Calculated properties

Na2FeBr4 (space group Cmmm, no. 65) by DFT (r2SCAN) → unit cell volume (14 atoms) 394.6 Å³
Mg2TiSiN4 (space group Pmc21) by hybrid DFT (HSE06) → unit-cell volume 181.2 Å³, number of formula units Z 2
LaZn2Al2 (space group I4/mmm, no. 139) by r2SCAN-L → unit cell volume 196.2 Å³, number of formula units Z 2
LaLuO3 (space group C2/m) by DFT (PBEsol) → cell volume V 288.0 Å³, number of formula units Z 4, volume per atom 14.40 Å³